Q: What does DFT (r2SCAN) give for Tb2SnS5 in Pbam?
A: The ⟨ε∞⟩ is 8.90, the ⟨ε_static⟩ is 20.7, the mean polar optical phonon energy is 33 meV and the mean phonon frequency is 24 meV.

Q: What does r2SCAN+rVV10 and r2SCAN give for KNdSiS4 in P21?
A: The ⟨ε∞⟩ is 4.40.

Task: estimate the r2SCAN+rVV10 and r2SCAN result for SrSnSeS in Pmm2.
Answer: ⟨ε∞⟩ 11.76

Q: What does DFT (r2SCAN) give for BS2 in P21/c?
A: The ⟨ε∞⟩ is 4.30, the ⟨ε_static⟩ is 4.6, the mean polar optical phonon energy is 94 meV and the mean phonon frequency is 51 meV.

Task: estimate the DFT (r2SCAN) result for MoO3 in Pna21.
Answer: ⟨ε∞⟩ 5.30, ⟨ε_static⟩ 41.7, mean polar optical phonon energy 76 meV and mean phonon frequency 51 meV
Experimentally, MoO3 (Pnma) has an electronic permittivity of 5.31 and a static permittivity of 35 (298 K).

Q: What does DFT (r2SCAN) give for Nb2Ru3Ge2 in R3m?
A: The ⟨ε∞⟩ is 27.46.

Task: estimate the DFT (r2SCAN) result for SrNb2O6 in P-31m.
Answer: ⟨ε∞⟩ 4.13

Task: estimate the DFT (r2SCAN) result for La3CrN5 in I4/mcm.
Answer: ⟨ε∞⟩ 9.45